When cubic Sc$_2$NiCu (Pm-3m, cubic) is calculated with r²SCAN, harmonic, the ratio of the lowest phonon gap's upper edge to its lower (1 if there is no gap) by r2SCAN is 1, the zero-point energy by r2SCAN is 28.2 meV per atom and the vibrational entropy at 298 K by r2SCAN is 143.2 J/(mol K).
When monoclinic K$_2$Sb$_4$O$_{11}$ (C2/m, monoclinic) is calculated with r²SCAN, harmonic, the ratio of the lowest phonon gap's upper edge to its lower (1 if there is no gap) by r2SCAN is 1, the zero-point energy by r2SCAN is 68.0 meV per atom and the vibrational entropy at 298 K by r2SCAN is 366 J/(mol K).
When orthorhombic Sr$_2$Ga$_3$ (Cmcm, orthorhombic) is calculated with r²SCAN, harmonic, the ratio of the lowest phonon gap's upper edge to its lower (1 if there is no gap) by r2SCAN is 1, the zero-point energy by r2SCAN is 21.4 meV per atom and the vibrational entropy at 298 K by r2SCAN is 209.0 J/(mol K).
We ran r²SCAN, harmonic on 27R-silicon carbide (SiC) (R3m, rhombohedral) and found that its ratio of the lowest phonon gap's upper edge to its lower (1 if there is no gap) by r2SCAN is 1.17, its zero-point energy by r2SCAN is 112.0 meV per atom and its vibrational entropy at 298 K by r2SCAN is 16.2 J/(mol K). Experimentally, SiC (α, P63mc) has a standard entropy of 16.6 J/(mol K) (298 K).
We ran r²SCAN+rVV10, harmonic on orthorhombic AcTe$_3$ (Cmcm, orthorhombic) and found that its ratio of the lowest phonon gap's upper edge to its lower (1 if there is no gap) by r2SCAN is 1, its zero-point energy by r2SCAN is 16.6 meV per atom and its vibrational entropy at 298 K by r2SCAN is 190.4 J/(mol K).
We ran r²SCAN, harmonic on monoclinic Al$_2$Si$_2$O$_7$ (C2/c, monoclinic) and found that its ratio of the lowest phonon gap's upper edge to its lower (1 if there is no gap) by r2SCAN is 1.06, its zero-point energy by r2SCAN is 100.2 meV per atom and its vibrational entropy at 298 K by r2SCAN is 132 J/(mol K). Measurements on Al2Si2O7 (metakaolinite) find a standard entropy of 32.8 cal/(mol K) (298 K).
We ran r²SCAN, harmonic on cubic MoZn (Fd-3m, cubic) and found that its ratio of the lowest phonon gap's upper edge to its lower (1 if there is no gap) by r2SCAN is 1.07, its zero-point energy by r2SCAN is 31.7 meV per atom and its vibrational entropy at 298 K by r2SCAN is 66.4 J/(mol K).
When Y2ZnAl3 (R-3m) is calculated with r²SCAN, harmonic, the ratio of the lowest phonon gap's upper edge to its lower (1 if there is no gap) by r2SCAN is 1.11, the zero-point energy by r2SCAN is 34.7 meV per atom, the vibrational entropy at 298 K by r2SCAN is 182.4 J/(mol K) and the harmonic heat capacity per volume at 298 K by r2SCAN is 1.939 MJ/(m³·K).
We ran r²SCAN+rVV10, harmonic on tetragonal InPb$_2$Sb (I-42d, tetragonal) and found that its ratio of the lowest phonon gap's upper edge to its lower (1 if there is no gap) by r2SCAN is 1.12, its zero-point energy by r2SCAN is 16.8 meV per atom and its vibrational entropy at 298 K by r2SCAN is 209.6 J/(mol K).
We ran r²SCAN, harmonic on orthorhombic ScAsO$_3$ (Pnma, orthorhombic) and found that its ratio of the lowest phonon gap's upper edge to its lower (1 if there is no gap) by r2SCAN is 1, its zero-point energy by r2SCAN is 62.9 meV per atom and its vibrational entropy at 298 K by r2SCAN is 95.0 J/(mol K).
When tetragonal CaCu$_2$O$_4$ (I4$_1$/a, tetragonal) is calculated with r²SCAN, harmonic, the ratio of the lowest phonon gap's upper edge to its lower (1 if there is no gap) by r2SCAN is 1.13, the zero-point energy by r2SCAN is 69.7 meV per atom and the vibrational entropy at 298 K by r2SCAN is 122.5 J/(mol K).
When orthorhombic Hf$_2$ZrN$_4$ (Cmcm, orthorhombic) is calculated with r²SCAN, harmonic, the ratio of the lowest phonon gap's upper edge to its lower (1 if there is no gap) by r2SCAN is 1, the zero-point energy by r2SCAN is 67.3 meV per atom and the vibrational entropy at 298 K by r2SCAN is 138.6 J/(mol K).